cesium strontium iodide (Pm-3m, #221) by r2SCAN+rVV10 => conventional cell volume 256.9 Å³, number of formula units Z 1
Ga2Hg2Sr (P4/nmm, #129) by MACE-MPA-0 (machine-learned potential) => conventional cell volume 248.3 Å³, number of atoms in the cell 10
Ni2CaGe2 (I4/mmm, #139) by r2SCAN+rVV10 => conventional cell volume 161.6 Å³, number of atoms in the cell 10, volume per atom 16.16 Å³
InAl2BP4 (Pm) by PBE => conventional cell volume (Z = 2) 312.6 Å³
TlF (P63/mmc) by r2SCANh => conventional cell volume 171.4 Å³, number of atoms in the cell 8
W2FeB2 (P4/mbm) by r²SCAN => conventional cell volume 105.2 Å³, number of formula units Z 2
SrO2 (I4/mmm) by PBE => conventional cell volume 86.64 Å³, number of atoms in the cell 6, volume per atom 14.44 Å³
SnNi3 (I4/mmm, #139) by r²SCAN => conventional cell volume (8 atoms) 100.5 Å³
Zr2Au4Ga3 (C2/m) by PBEsol (remark: doubtful: it relaxed to a cell whose proportions differ from the given one's by over 8%) => conventional cell volume 320.7 Å³, number of atoms in the cell 18, volume per atom 17.82 Å³
YAgSi (P-62m) by MACE-MPA-0 (machine-learned potential) => conventional cell volume (9 atoms) 182.2 Å³, volume per atom 20.25 Å³
GaAlAu (F-43m, #216) by PET-OMAD-S (machine-learned potential) => conventional cell volume 219.0 Å³, number of formula units Z 4
NbZrC2 (R-3m, #166) by PBE => conventional cell volume (hexagonal axes, Z = 3) 144.3 Å³, volume per atom 12.02 Å³